Simulation summary

r²SCAN+U predicts that Ba2MnNbO6 in I4/mmm has a magnetic moment of 0.00 μB/formula unit.
DFT (LDA) predicts that Fe4Pt4Ni in I4/mmm has a magnetic moment of 13.10 μB/formula unit.
DFT (r2SCAN) predicts that PtSnS in Pca21 has a magnetic moment of 0.00 μB/formula unit.
DFT (r2SCAN) gives Ir2P in Fm-3m a magnetic moment of 0.00 μB/formula unit.
DFT (LDA) predicts that Hf5NiSn3 in P63/mcm has a magnetic moment of 0.00 μB/formula unit.
DFT (PBEsol) gives Sr3MgFe2O9 in P-3m1 a magnetic moment of 0.00 μB/formula unit.
DFT (r2SCAN) predicts that Pd4PtAg in Fddd has a magnetic moment of 1.54 μB/formula unit.
DFT (PBEsol) gives ThRhH6 in R-3m a magnetic moment of 0.00 μB/formula unit.
r²SCAN+U predicts that NiIn3O6 in P-1 has a magnetic moment of 0.00 μB/formula unit.
DFT (r2SCAN) predicts that ZrSe2 in Fd-3m has a magnetic moment of 0.00 μB/formula unit.
DFT (r2SCAN) predicts that Yb2Ag7 in Cmcm has a magnetic moment of 0.00 μB/formula unit.
DFT (r2SCAN) gives MnPt5Cu4 in Pmma a magnetic moment of 0.00 μB/formula unit.
DFT (r2SCAN) gives Ca2ScRhO6 in P21/c a magnetic moment of 2.0 μB/formula unit.
DFT (r2SCAN) gives LiScNb2Fe4P4 in Pmma a magnetic moment of 0.00 μB/formula unit.
r²SCAN+U+rVV10 gives K2CrI4 in I4/mmm a magnetic moment of 4.00 μB/formula unit.
DFT (r2SCAN) predicts that Sc2Hf6Zr in Cmcm has a magnetic moment of 0.00 μB/formula unit.